DFT results

Q: What does DFT-HSE06 give for AgSc4Sn4Zn3 in Imm2?
A: The unit-cell volume (Z = 2) is 486.7 Å³ and the volume per atom is 20.28 Å³.

Task: estimate the DFT-PBEsol result for Cs2I6PbSn in P4/m.
Answer: volume of the conventional unit cell 463.0 Å³, number of formula units Z 1 and volume per atom 46.30 Å³

Task: estimate the DFT-PBE result for ordered Mg0.25Zn0.75F2 in Immm.
Answer: unit cell volume 288.1 Å³ and number of atoms in the cell 24

Task: estimate the r2SCAN+D3(BJ)-ATM result for BaO6Ru2 in Pbam.
Answer: unit cell volume 229.5 Å³, number of atoms in the cell 18 and volume per atom 12.75 Å³

Q: What does DFT-r2SCAN give for Zr3TiSn2 in Ibam?
A: The volume of the conventional unit cell (24 atoms) is 530.2 Å³.

Task: estimate the GFN1-xTB (tight binding) result for ordered Ge0.25Si0.75 in P3m1.
Answer: unit cell volume (8 atoms) 180.3 Å³

Task: estimate the DFT-HSE06 result for AgAuSeSiSrTe3 in P1.
Answer: cell volume V 248.8 Å³ and number of atoms in the cell 8

Task: estimate the DFT-PBE result for TlMnZrF7 in Cmcm.
Answer: unit cell volume (Z = 4) 632.8 Å³

Q: What does DFT-r2SCAN give for Ag2Br6PbSn in Cm?
A: The unit cell volume (Z = 2) is 737.1 Å³.

Task: estimate the DFT-PBEsol result for CMo2NRu2 in Pm.
Answer: unit cell volume 67.82 Å³ and number of atoms in the cell 6

Task: estimate the DFT-r2SCAN result for Al3ErNi2 in P6/mmm.
Answer: conventional cell volume 277.4 Å³ and number of formula units Z 3

Q: What does DFT-PBEsol give for BaLi5 in P6/mmm?
A: The unit cell volume (Z = 1) is 168.6 Å³.